compound & space group & functional & result \\
\hline
Al$_{2}$Mn$_{3}$MgGe$_{2}$ & P$\bar{4}$m2 & DFT-r2SCAN & cell volume V 121.8 Å³; number of formula units Z 1 \\
Ga$_{2}$Cr$_{2}$SeS$_{5}$ & Cm & rev-vdW-DF2 & cell volume V 393.3 Å³; number of formula units Z 2 \\
gray selenium (Se) & - & PBEsol+D3 & cell volume V 68.74 Å³; number of atoms in the cell 3; volume per atom 22.91 Å³ \\
lithium selenide & P6$_{3}$mc & DFT-r2SCAN & cell volume V (12 atoms) 212.8 Å³; volume per atom 17.73 Å³ \\
RhAg$_{2}$CsF$_{6}$ & R$\bar{3}$ & r2SCAN+rVV10+SOC & cell volume V (hexagonal axes) 513.3 Å³; number of formula units Z 3 \\
SnTi$_{8}$O & C222$_{1}$ & DFT-PBEsol & cell volume V (Z = 4) 628.8 Å³ \\
Ru$_{7}$Ba$_{2}$O$_{18}$ & P$\bar{1}$ & DFT-r2SCAN & cell volume V 326.4 Å³; number of atoms in the cell 27 \\
PtBa$_{2}$ & R$\bar{3}$m & DFT-r2SCAN & cell volume V (hexagonal axes, Z = 3) 414.0 Å³; volume per atom 46.00 Å³ \\
CsSbTe2 & R-3m & r2SCAN+rVV10 & cell volume V (hexagonal axes) 466.1 Å³; number of formula units Z 3 \\
magnesium indium selenide & P2$_{1}$/m & r2SCAN+rVV10 & cell volume V (Z = 2) 384.0 Å³ \\
Fe$_{2}$Si$_{3}$Ge$_{5}$As$_{3}$P$_{5}$ & P1 & PET-OMat-S (machine-learned potential) & cell volume V 321.7 Å³; number of atoms in the cell 18 \\
Pd$_{5}$Si & Cm & DFT-r2SCAN & cell volume V (12 atoms) 175.3 Å³; volume per atom 14.61 Å³ \\
silicon pyrophosphate & P2$_{1}$/c & PBE+D3(BJ) & cell volume V 192.6 Å³; number of formula units Z 2 \\
NbLi$_{2}$PN$_{4}$ & Pc & DFT-r2SCAN & cell volume V (16 atoms) 180.2 Å³ \\
Zr$_{4}$Lu & I4/m & PET-OMat-S (machine-learned potential) & cell volume V 241.0 Å³; number of atoms in the cell 10; volume per atom 24.10 Å³ \\
SrTl2Po2 & R-3m & r2SCAN+rVV10 & cell volume V (hexagonal axes, Z = 3) 566.4 Å³; volume per atom 37.76 Å³ \\
Pb$_{3}$GeSe$_{4}$ & R$\bar{3}$m & GFN1-xTB (tight binding) & cell volume V (hexagonal axes, 24 atoms) 581.5 Å³ \\
Pu$_{2}$YLi$_{3}$S$_{6}$ & C2/m & DFT-r2SCAN & cell volume V (Z = 2) 508.6 Å³ \\
Ga$_{5}$Mg & Cmmm & DFT-r2SCAN & cell volume V 214.6 Å³; number of atoms in the cell 12; volume per atom 17.88 Å³ \\
rutile-type tungsten dioxide & - & AM05 & cell volume V 65.68 Å³; number of formula units Z 2 \\
InAl3Sb2As2 & C2 & PET-OMAD-S+D3(BJ) (machine-learned potential) & cell volume V 418.9 Å³; number of formula units Z 2 \\
RhAlF$_{6}$ & R$\bar{3}$ & PET-OMAD-S (machine-learned potential) & cell volume V (hexagonal axes, Z = 3) 272.2 Å³; volume per atom 11.34 Å³ \\
CaPb$_{2}$SbBr$_{2}$Cl & P4/mmm & DFT-PBEsol & cell volume V (Z = 1) 230.1 Å³ \\
Li2CrMn3As3 & C2/c & DFT-r2SCAN & cell volume V (Z = 4) 648.0 Å³ \\
Zr4C2SbP & P-6m2 & DFT-HSE06 & cell volume V 133.2 Å³; number of atoms in the cell 8 \\
CaMnZn2 & P4/nmm & DFT-PBEsol & cell volume V (8 atoms) 157.5 Å³; volume per atom 19.68 Å³ \\
Pb$_{2}$CaO$_{2}$Cl$_{2}$ & C2/m & r2SCAN+rVV10 & cell volume V (Z = 2) 311.5 Å³; volume per atom 22.25 Å³ \\
pyrochlore Ir$_{2}$Cd$_{2}$O$_{7}$ & - & DFT-r2SCAN & cell volume V (88 atoms) 1037 Å³ \\
CrTiC$_{2}$ & R$\bar{3}$m & SevenNet-l3i5 (machine-learned potential) & cell volume V (hexagonal axes, Z = 3) 110.9 Å³; volume per atom 9.244 Å³ \\
chalcopyrite zinc tin phosphide & I$\bar{4}$2d & PET-OMat-S+D3(BJ) (machine-learned potential) & cell volume V (Z = 4) 357.5 Å³; volume per atom 22.34 Å³ \\
C8H32N4O16P4 & P-1 & r2SCAN+rVV10 & cell volume V (64 atoms) 541.4 Å³ \\
Be$_{4}$S$_{3}$O & P$\bar{4}$3m & AM05 & cell volume V (Z = 1) 97.02 Å³ \\